Calculated properties

formula & symmetry & theory & result \\
\hline
Ag & #166 & r²SCAN+D4 & unit cell volume (hexagonal axes) 153.6 Å³; number of atoms in the cell 9 \\
Ge2Mn3 & #166 & GGA-PBEsol & cell volume (hexagonal axes) 388.8 Å³; number of atoms in the cell 30 \\
BiKO6Zr2 & #123 & GGA-PBEsol & conventional cell volume 139.2 Å³; number of atoms in the cell 10; volume per atom 13.92 Å³ \\
YPtPdIn & F-43m & r2SCAN meta-GGA & volume of the unit cell (Z = 4) 307.9 Å³ \\